Computed values

PtMoTa2 (P4/mmm, no. 123)
functional: r²SCAN
resistivity × MFP, worst axis: 9.28 ×10⁻¹⁶ Ω m²

LiMn(CO3)(SO4) (P21)
functional: r2SCAN+U shifted to the HSE06 gap
static refractive index n(0): 1.66
clamped-ion dielectric permittivity ε(∞): 2.75
refractive index n (λ = 589 nm): 1.70
Δn(λ → ∞): 0.288
Δn at 589 nm: 0.346
Abbe coefficient: 20

Au2PtMg4 (R-3m, no. 166)
functional: r²SCAN
nearest-neighbour bond length d(Mg–Au): 2.74 angstrom
nearest-neighbour bond length d(Mg–Pt): 2.77 angstrom

titanite-type AlCaSiO4F, Cl-for-O substitution (Cl_O), at (0.2, 0.43, 0.91), Wyckoff 8f, defect E_form minimized over allowed chemical potentials
functional: r2SCAN with HSE06 band edges
midgap formation energy: 2.17 eV